DFT results

Calculations on Ba₆SbP₃ (P2₁/m, No. 11) with r2SCAN meta-GGA yield a magnetic moment of 0.00 μB/formula unit.
Calculations on BaTl2 (P63/mmc) with r2SCAN meta-GGA yield a magnetic moment of 0.00 μB/formula unit.
Calculations on GdCu₉In₂ (P4/mbm, No. 127) with r2SCAN meta-GGA yield a magnetic moment of 7.4 μB/formula unit.
Calculations on molybdenum dioxide (Pa3̄, No. 205) with r2SCAN meta-GGA (remark: another spin order may be lower) yield a magnetic moment of 2.00 μB/formula unit.
Calculations on InSn2Ta3O10 (P4/mmm) with r2SCAN meta-GGA yield a magnetic moment of 0.00 μB/formula unit.
Calculations on chalcopyrite LiGaTe2 (I-42d) with r2SCAN+rVV10 yield a magnetic moment of 0.00 μB/formula unit.
Calculations on ZrRhZn₂ (Fm3̄m, No. 225) with r2SCAN meta-GGA yield a magnetic moment of 0.00 μB/formula unit.
Calculations on VZn₂Al (P4/mmm, No. 123) with r2SCAN meta-GGA yield a magnetic moment of 0.00 μB/formula unit.
With optB88-vdW, we obtain for Sc₂CoMoO₆ (C2/m, No. 12) (remark: another spin order may be lower) a magnetic moment of 2.82 μB/formula unit.
Calculations on CdI2-type titanium dichloride (P3̄m1, No. 164) with rVV10 (remark: in its own antiferromagnetic order) yield a magnetic moment of 0.00 μB/formula unit.
Calculations on KNiSnO4 (C2) with r2SCAN meta-GGA yield a magnetic moment of 0.00 μB/formula unit.
Calculations on Cr₄AgZnTe₂Se₆ (R3m, No. 160) with HSE06 hybrid DFT (remark: another spin order may be lower) yield a magnetic moment of 11.30 μB/formula unit.
Calculations on NaCa₃OsO₆ (R3̄c, No. 167) with r2SCAN meta-GGA yield a magnetic moment of 0.00 μB/formula unit.
With LDA (VWN), we obtain for Mn₂FeAl (P4/mmm, No. 123) (remark: another spin order may be lower) a magnetic moment of 5.12 μB/formula unit.
Calculations on MgSbTe (P4/mmm, No. 123) with r2SCAN+rVV10 yield a magnetic moment of 0.00 μB/formula unit.
Calculations on PdTaVS₆ (Cm, No. 8) with r2SCAN+rVV10 (remark: the magnetic order is undecided) yield a magnetic moment of 0.11 μB/formula unit.